Calculated properties

CuRbCs₄O₂S (space group P4/mmm) was studied in DFT (PBEsol), where its volume equals 33.1 Å3/atom.
ScCN₂F (space group Cmcm) was studied in DFT (PBEsol), where its calculated bandgap energy equals 1.81 eV.
SiSn (space group P6₃mc) (+1% isotropic strain within the (0001) plane) was studied in GFN1-xTB (tight binding), where its lowest q = 0 optical phonon frequency ν_opt (minus sign if imaginary) equals 21.53 cm^-1.
1L-PdSe₂ in contact with Ir(111) was studied in r2SCAN+rVV10 with HSE06 band edges (remark: the sheet didn't stay whole; this method failed a lab check: a barrier's change between two contacts, against spectra), where its n-type Schottky barrier height equals 1.084 eV and its p-type Schottky barrier height equals 1.161 eV.
Within DFT (r2SCAN), the Mg-Mn-Pd compound MgMn₃Pd₄ (space group Fmmm) is found to have a Vzz at the Mg nucleus of -0.30 ×10²¹ V/m², a Mg-site field-gradient asymmetry parameter of 0.45, a magnitude of the Mg quadrupole coupling constant of 1.42 MHz, a position of the highest-frequency peak in the magnesium NQR spectrum of 0.411 MHz, a Vzz at the Pd nucleus of 4.30 ×10²¹ V/m² and a Pd-site field-gradient asymmetry parameter of 0.02.
InAl2P2As (space group I-4m2) (-3% biaxial strain in the (110) plane) was studied in DFT (r2SCAN), where its ΔE vs. the undeformed cell equals 16.03 meV/atom and its mean in-plane stress σ∥ (positive = tensile) equals -3.851 GPa.
titanous chloride (space group P-1) was studied in r2SCAN+U+rVV10, where its electron effective mass equals 14.00 m₀.
LaScO3/Ca0.5Pb0.5HfO3 on LaScO3(001) was studied in a dielectric-dependent hybrid+SOC (remark: this method failed a lab check: barrier for electrons), where its Ec(Ca₀.₅Pb₀.₅HfO₃) - Ec(LaScO₃) equals -0.755 eV.
Within r2SCAN+SOC, electrons in Li2VO2(PO4) (space group Pna21) (remark: The electrons are so heavy that they may hop rather than move in bands, which the calculation assumes) is found to have a thermoelectric power (TEP) at 600 K with doping of 1e+18 per cubic centimetre of -800 μV K⁻¹, a thermoelectric power (TEP) at 600 K with doping of 1e+19 per cubic centimetre of -602 μV K⁻¹, a thermoelectric power (TEP) at 600 K with doping of 1e+20 per cubic centimetre of -403 μV K⁻¹ and a thermoelectric power (TEP) at 600 K with doping of 1e+21 per cubic centimetre of -203 μV K⁻¹.
Within hybrid DFT (HSE06), AmMnSrRaO₆ (space group F-43m) is found to have a magnitude of the largest Am magnetic moment within atomic spheres of 4.51 Bohr magnetons and a magnitude of the largest Mn magnetic moment within atomic spheres of 2.73 Bohr magnetons.
Within r2SCAN+rVV10, Fr₃Ca₂Cl₇ (francium calcium chloride) (space group I4/mmm) is found to have a conduction-band effective mass parallel to the ab plane of 0.40 m₀ and an electron effective mass me* along the c direction of 0.53 m₀.
Within r2SCAN+rVV10 with HSE06 band edges, Pm-3m YZn(110) on Fm-3m HfO2(110) (remark: this method failed a lab check: a barrier's change between two metals on one substrate) is found to have an n-type Schottky barrier height of 1.33 eV and a p-type Schottky barrier height of 4.10 eV.